1. Cs2TeCl2Br4 (#139): DFT (r2SCAN) volume of the conventional unit cell 648.8 Å³, number of formula units Z 2
2. Cu3VS3 (#12): r2SCAN+rVV10 conventional cell volume 432.6 Å³, number of atoms in the cell 28
3. In4PAsSb2 (P3m1): DFT (r2SCAN) unit cell volume 248.7 Å³, number of atoms in the cell 8
4. PbTiH4 (#166): MACE-MPA-0 (machine-learned potential) volume of the unit cell (hexagonal axes) 201.6 Å³, number of formula units Z 3
5. bcc Nb: DFT-PBEsol unit-cell volume 34.86 Å³, number of atoms in the cell 2
6. Sr3Mg2Au3Sn (#38): DFT (r2SCAN) unit cell volume (Z = 2) 475.2 Å³, volume per atom 26.40 Å³
7. Ta8ZrNb (#2): BEEF-vdW unit cell volume (Z = 1) 187.6 Å³, volume per atom 18.76 Å³
8. alpha-quartz GeO2: DFT (r2SCAN) volume of the conventional unit cell (Z = 3) 122.7 Å³
9. Ba3OS2 (P-3m1): r2SCAN+D3(BJ) conventional cell volume (Z = 1) 169.6 Å³
10. FeNi3B2 (Fmm2): DFT-PBEsol (remark: not the ground state) volume of the conventional unit cell 204.8 Å³, number of formula units Z 4
11. CrAs2 (P63/mmc): r2SCAN-L volume of the unit cell (6 atoms) 104.6 Å³
12. BaCaSb (#129): DFT-PBEsol unit cell volume (6 atoms) 214.1 Å³
13. BN (Pm): hybrid DFT (HSE06) volume of the conventional unit cell 412.7 Å³, number of atoms in the cell 38
14. ZrSi2O6 (#21): DFT (r2SCAN) volume of the unit cell (18 atoms) 307.2 Å³
15. KLaSe2 (#164): DFT-PBEsol unit-cell volume 128.0 Å³, number of formula units Z 1, volume per atom 32.00 Å³
16. IrPtSn4 (P4/mmm): r2SCAN+SOC volume of the conventional unit cell (6 atoms) 131.6 Å³
17. InSe (#140): DFT (LDA) unit cell volume 410.7 Å³, number of formula units Z 8, volume per atom 25.67 Å³
18. In5Sb4Bi (R3m): PBE+D3(BJ) conventional cell volume (hexagonal axes, Z = 3) 1080 Å³
19. CuInSnTe4 (#82): r2SCAN+rVV10 cell volume (14 atoms) 452.6 Å³, volume per atom 32.33 Å³
20. VSe2 (Pbca): DFT-PBEsol unit-cell volume (Z = 8) 433.2 Å³
21. β-FeSe (P4/nmm): r2SCAN+D3 volume of the unit cell 84.36 Å³, number of formula units Z 2, volume per atom 21.09 Å³
22. Mg2Cd3AgCu2 (C222): SevenNet-l3i5 (machine-learned potential) cell volume V (16 atoms) 286.4 Å³
23. PNO (#9): hybrid DFT (HSE06) unit cell volume (12 atoms) 153.2 Å³
24. Ba3RhSe5 (#14): DFT (r2SCAN) unit-cell volume 2251 Å³, number of formula units Z 8